DFT results

crystal  space group  method  result
Fe3RhN  Pm-3m  DFT-PBEsol  unit cell volume 53.83 Å³; number of atoms in the cell 5; volume per atom 10.77 Å³
NbNi5  F-43m, no. 216  MACE-MPA-0 (machine-learned potential)  unit cell volume (Z = 4) 290.1 Å³